Simulation summary

When TaVMo14 (Cmmm) is calculated with r2SCAN, the mean Bader charge (Ta) is 0.58 e, the mean Bader charge (V) is 0.77 e and the mean Bader charge (Mo) is -0.10 e.

We ran r2SCAN on ZrSb (Cmcm) and found that its mean Bader charge (Zr) is 1.25 e and its mean Bader charge (Sb) is -1.25 e.

When KCu2NbS4 (Ama2) is calculated with r2SCAN, the mean Bader charge (K) is 0.88 e, the mean Bader charge (Cu) is 0.48 e, the mean Bader charge (Nb) is 1.78 e and the mean Bader charge (S) is -0.90 e.

We ran r2SCAN on VFe4Co (P4/mmm) and found that its mean Bader charge (V) is 0.83 e, its mean Bader charge (Fe) is -0.14 e and its mean Bader charge (Co) is -0.25 e.

We ran r2SCAN on Pb(PF6)Br (P1) and found that its mean Bader charge (Pb) is 1.46 e, its mean Bader charge (P) is 3.99 e, its mean Bader charge (Br) is -0.55 e and its mean Bader charge (F) is -0.82 e.

When Hf2Rh3Pd3 (Pmmm) is calculated with r2SCAN, the mean Bader charge (Hf) is 1.80 e, the mean Bader charge (Rh) is -0.62 e and the mean Bader charge (Pd) is -0.58 e.

When CaLaNiO4 (I4mm) is calculated with r2SCAN+U, the mean Bader charge (Ca) is 1.60 e, the mean Bader charge (La) is 2.10 e, the mean Bader charge (Ni) is 1.43 e and the mean Bader charge (O) is -1.28 e.

When ordered SrHf0.5Zr0.5O3 (Fm-3m) is calculated with r2SCAN, the mean Bader charge (Sr) is 1.65 e, the mean Bader charge (Hf) is 2.68 e, the mean Bader charge (Zr) is 2.66 e and the mean Bader charge (O) is -1.44 e.

We ran r2SCAN on CaZn6Ga2 (P4/mmm) and found that its mean Bader charge (Ca) is 1.38 e, its mean Bader charge (Zn) is -0.06 e and its mean Bader charge (Ga) is -0.52 e.

We ran r2SCAN on MgPd2In (P4/mmm) and found that its mean Bader charge (Mg) is 1.59 e, its mean Bader charge (Pd) is -1.08 e and its mean Bader charge (In) is 0.56 e.

When Mg3Ni7As4 (C2/m) is calculated with r2SCAN, the mean Bader charge (Mg) is 1.65 e, the mean Bader charge (Ni) is -0.23 e and the mean Bader charge (As) is -0.84 e.

When NiAs-type CrTe (P63/mmc) is calculated with r2SCAN, the mean Bader charge (Cr) is 0.91 e and the mean Bader charge (Te) is -0.91 e.

We ran r2SCAN+rVV10 on Cs2Hg3S4 (Ibam) and found that its mean Bader charge (Cs) is 0.82 e, its mean Bader charge (Hg) is 0.50 e and its mean Bader charge (S) is -0.79 e.

When CuFeAtO6 (P42nm) is calculated with r2SCAN+U, the mean Bader charge (Cu) is 1.46 e, the mean Bader charge (Fe) is 1.98 e, the mean Bader charge (At) is 3.04 e and the mean Bader charge (O) is -1.08 e.

We ran r2SCAN on Dy2Se3 (Pnma) and found that its mean Bader charge (Dy) is 1.88 e and its mean Bader charge (Se) is -1.25 e.

When Hf2PtZn (Amm2) is calculated with r2SCAN, the mean Bader charge (Hf) is 1.60 e, the mean Bader charge (Pt) is -2.12 e and the mean Bader charge (Zn) is -1.07 e.

We ran r2SCAN on VMo2Mn5B2 (P4/mbm) and found that its mean Bader charge (V) is 0.70 e, its mean Bader charge (Mo) is 0.46 e, its mean Bader charge (Mn) is 0.08 e and its mean Bader charge (B) is -1.00 e.

When PtInSb (P4/nmm) is calculated with r2SCAN, the mean Bader charge (Pt) is -1.15 e, the mean Bader charge (In) is 0.73 e and the mean Bader charge (Sb) is 0.42 e.

When Y2AgAu (P4/mmm) is calculated with r2SCAN, the mean Bader charge (Y) is 1.67 e, the mean Bader charge (Ag) is -1.43 e and the mean Bader charge (Au) is -1.90 e.

When MgCu3Al9 (C2/m) is calculated with r2SCAN, the mean Bader charge (Mg) is 1.57 e, the mean Bader charge (Cu) is -1.50 e and the mean Bader charge (Al) is 0.33 e.

When SrFeF6 (P-1) is calculated with r2SCAN+U, the mean Bader charge (Sr) is 1.78 e, the mean Bader charge (Fe) is 2.24 e and the mean Bader charge (F) is -0.67 e.

When SrAu2F8 (Pnnm) is calculated with r2SCAN, the mean Bader charge (Sr) is 1.77 e, the mean Bader charge (Au) is 1.56 e and the mean Bader charge (F) is -0.61 e.

When Zr5Sn2C3 (R-3m) is calculated with r2SCAN, the mean Bader charge (Zr) is 1.69 e, the mean Bader charge (Sn) is -0.99 e and the mean Bader charge (C) is -2.16 e.

When RbEuTe2O8 (C2/c) is calculated with r2SCAN, the mean Bader charge (Rb) is 0.87 e, the mean Bader charge (Eu) is 2.19 e, the mean Bader charge (Te) is 3.41 e and the mean Bader charge (O) is -1.24 e.

When La3Ag4Si4 (Immm) is calculated with r2SCAN, the mean Bader charge (La) is 1.52 e, the mean Bader charge (Ag) is -0.38 e and the mean Bader charge (Si) is -0.76 e.

We ran r2SCAN on SrYAgS3 (P21/m) and found that its mean Bader charge (Ag) is 0.22 e, its mean Bader charge (Sr) is 1.56 e, its mean Bader charge (Y) is 2.02 e and its mean Bader charge (S) is -1.27 e.

When NaSbBr4 (C2/c) is calculated with r2SCAN+rVV10, the mean Bader charge (Na) is 0.88 e, the mean Bader charge (Sb) is 1.42 e and the mean Bader charge (Br) is -0.57 e.

We ran r2SCAN+U on MnZrO3 (R-3) and found that its mean Bader charge (Mn) is 1.56 e, its mean Bader charge (Zr) is 2.61 e and its mean Bader charge (O) is -1.39 e.

When Ni3RuIr3 (P63/m) is calculated with r2SCAN, the mean Bader charge (Ni) is 0.19 e, the mean Bader charge (Ru) is 0.31 e and the mean Bader charge (Ir) is -0.29 e.

When Ce5Y3N8 (R-3m) is calculated with r2SCAN, the mean Bader charge (Ce) is 1.78 e, the mean Bader charge (Y) is 1.92 e and the mean Bader charge (N) is -1.83 e.

When Ca2Pd4GaSn3 (P-4m2) is calculated with r2SCAN, the mean Bader charge (Ca) is 1.45 e, the mean Bader charge (Pd) is -0.91 e, the mean Bader charge (Ga) is 0.20 e and the mean Bader charge (Sn) is 0.18 e.

When Tl4Si5O12 (C2/c) is calculated with r2SCAN, the mean Bader charge (Tl) is 0.76 e, the mean Bader charge (Si) is 3.34 e and the mean Bader charge (O) is -1.65 e.